Calculated properties

With r2SCAN+rVV10, we obtain for I41md NbP(103) on R-3c InF3(10-14), fit 2 a closest atomic contact across the interface of 2.10 Å and an interface dipole Δ of -0.858 eV.
With r2SCAN+rVV10, we obtain for a Ta2N (10-10)/CsCuO (100) stack a closest atomic contact across the interface of 2.05 Å and an interface dipole Δ of 2.60 eV.
Calculations on an Y3Ge4 (001)/Li2S (111) stack with r2SCAN+rVV10 yield a closest atomic contact across the interface of 2.58 Å and an interface dipole Δ of 0.97 eV.
With r2SCAN+rVV10, we obtain for a Ti5Si4 (100)/Y2SiO5 (10-1) stack a closest atomic contact across the interface of 1.98 Å and an interface dipole Δ of 1.20 eV.
With r2SCAN+rVV10, we obtain for P-3m1 PtSe2(0001) on Cc Cu2GeS3(010) a closest atomic contact across the interface of 3.20 Å and an interface dipole Δ of -0.00416 eV.
With r2SCAN+rVV10, we obtain for a SiO2 (110) [I-42d]/TeO2 (110) stack, coincidence cell 3 a closest atomic contact across the interface of 1.63 Å.
With r2SCAN+rVV10, we obtain for Pnma CoB(110) on P4/nmm SrHBr(001) a closest atomic contact across the interface of 2.46 Å and an interface dipole Δ of 0.71 eV.
With r2SCAN+rVV10, we obtain for I41/amd Mo2N(001) on I-4 ZnIn2Te4(100) a closest atomic contact across the interface of 2.79 Å and an interface dipole Δ of -1.50 eV.
Calculations on an AgI (100)/InGaSb2 (001) [zincblende (100)] stack, coincidence cell 4 with r2SCAN+rVV10 yield a minimum atom–atom separation across the interface of 2.66 Å.
With r2SCAN+rVV10, we obtain for a Sb2Te (0001)/CeO2 (111) stack a closest atomic contact across the interface of 3.09 Å and an interface dipole Δ of -0.06 eV.
With r2SCAN+rVV10, we obtain for a Pt (100)/hexagonal GaN (10-10) stack a closest atomic contact across the interface of 2.06 Å and an interface dipole Δ of 0.68 eV.
Calculations on a PtTe2 (0001)/MgF2 (101) stack with r2SCAN+rVV10 yield a closest atomic contact across the interface of 3.04 Å and an interface dipole Δ of -0.29 eV.
Calculations on an AuZn (111)/YSF (0001) stack with r2SCAN+rVV10 yield a closest atomic contact across the interface of 2.08 Å and an interface dipole Δ of 0.03 eV.
With r2SCAN+rVV10, we obtain for an AlB2 (0001)/Ga4GeO8 (20-1) stack a closest atomic contact across the interface of 1.82 Å and an interface dipole Δ of -0.97 eV.
With r2SCAN+rVV10, we obtain for a TaSb2 (20-1)/PbSe (110) stack a closest atomic contact across the interface of 2.72 Å.
With r2SCAN+rVV10, we obtain for a Pd20Te7 (10-11)/AlN (10-10) stack a closest atomic contact across the interface of 2.11 Å and an interface dipole Δ of 0.48 eV.
Calculations on Fm-3m ZrC(100) on P-3m1 La2O3(0001) with r2SCAN+rVV10 yield a closest atomic contact across the interface of 2.13 Å and an interface dipole Δ of 1.09 eV.
Calculations on a NiSi (001)/NaCl (100) stack with r2SCAN+rVV10 yield a closest atomic contact across the interface of 2.55 Å and an interface dipole Δ of 1.37 eV.
With r2SCAN+rVV10, we obtain for a Ta2C (0001)/KPrS2 (0001) stack a closest atomic contact across the interface of 3.69 Å and an interface dipole Δ of 2.51 eV.
With r2SCAN+rVV10, we obtain for a SiC (110) [F-43m]/Cu2O (110) stack a closest atomic contact across the interface of 1.71 Å.
Calculations on P-3m1 Ni2In3(01-11) on P63/mmc InSe(0001) with r2SCAN+rVV10 yield a closest atomic contact across the interface of 2.41 Å and an interface dipole Δ of -0.106 eV.
Calculations on a Bi4Ge3O12 (110)/Sr2GeSe4 (100) stack with r2SCAN+rVV10 yield a closest atomic contact across the interface of 2.33 Å and an interface dipole Δ of 1.14 eV.
With r2SCAN+rVV10, we obtain for a NiB (010)/In2O3 (110) stack a closest atomic contact across the interface of 2.03 Å and an interface dipole Δ of 0.55 eV.
Calculations on P-6m2 WC(10-10) on P-3m1 La2O3(01-11), fit 3 with r2SCAN+rVV10 yield a closest atomic contact across the interface of 1.38 Å and an interface dipole Δ of 2.01 eV.
With r2SCAN+rVV10, we obtain for a Nb (110)/cubic CdS (110) stack a closest atomic contact across the interface of 2.52 Å and an interface dipole Δ of 0.18 eV.
With r2SCAN+rVV10, we obtain for a bcc W (100)/6H SiC (10-10) stack a closest atomic contact across the interface of 2.13 Å and an interface dipole Δ of -1.00 eV.
With r2SCAN+rVV10, we obtain for C2/c Pd5B2(201) on R-3c TeO3(10-11) a closest atomic contact across the interface of 1.27 Å and an interface dipole Δ of -0.66 eV.
Calculations on a LaH2 (111)/Sr4As2O (001) stack with r2SCAN+rVV10 yield a closest atomic contact across the interface of 2.37 Å and an interface dipole Δ of 0.72 eV.
Calculations on a CsAu (100)/PdP2O6 (010) stack with r2SCAN+rVV10 yield a closest atomic contact across the interface of 2.81 Å.
With r2SCAN+rVV10, we obtain for a MoSi2 (110)/Pr2O2S (0001) stack, coincidence cell 4 a closest atomic contact across the interface of 1.74 Å and an interface dipole Δ of 1.27 eV.
Calculations on a TaS2 (0001)/BaO (100) stack with r2SCAN+rVV10 yield a closest atomic contact across the interface of 3.33 Å and an interface dipole Δ of 2.66 eV.
Calculations on a Ta2N (11-2-1)/ZnTe (110) stack with r2SCAN+rVV10 yield a closest atomic contact across the interface of 2.69 Å and an interface dipole Δ of 0.126 eV.